Calculated properties

compound, space group, functional, result
Ni2CuB2, P4/mbm, r²SCAN, worst-axis resistivity scaling figure of merit ρ_0 × λ 14.4 ×10⁻¹⁶ Ω m²
FeNiCuGe2, Pmma, r²SCAN, worst-axis resistivity scaling figure of merit ρ_0 × λ 36.1 ×10⁻¹⁶ Ω m²
Sr3Ag4Si2, C2/m, r²SCAN, worst-axis resistivity scaling figure of merit ρ_0 × λ 252 ×10⁻¹⁶ Ω m²
TaNbNiPt, P4mm, r²SCAN, worst-axis resistivity scaling figure of merit ρ_0 × λ 17.9 ×10⁻¹⁶ Ω m²
Zr2CoRh, Pmc2_1, r²SCAN, worst-axis resistivity scaling figure of merit ρ_0 × λ 35.4 ×10⁻¹⁶ Ω m²
Ca2Ni4Ga3Ge, P-4m2, r²SCAN, worst-axis resistivity scaling figure of merit ρ_0 × λ 25.4 ×10⁻¹⁶ Ω m²; spin polarization of the current 17 %
PtSn5, I4/mcm, r²SCAN, worst-axis resistivity scaling figure of merit ρ_0 × λ 17.2 ×10⁻¹⁶ Ω m²
Sr3Rh2Zn2, Pbcm, r²SCAN, worst-axis resistivity scaling figure of merit ρ_0 × λ 45.3 ×10⁻¹⁶ Ω m²
Cr2TaS6, C2/m, r²SCAN+rVV10, worst-axis resistivity scaling figure of merit ρ_0 × λ 411 ×10⁻¹⁶ Ω m²
Sc3MgCo2, P4/mmm, r²SCAN, worst-axis resistivity scaling figure of merit ρ_0 × λ 29.2 ×10⁻¹⁶ Ω m²; spin polarization of the current 88 %
CoZn2Si, P6_3/mmc, r²SCAN, worst-axis resistivity scaling figure of merit ρ_0 × λ 54.8 ×10⁻¹⁶ Ω m²
Ta2Ru5As, Pbam, r²SCAN, worst-axis resistivity scaling figure of merit ρ_0 × λ 31.5 ×10⁻¹⁶ Ω m²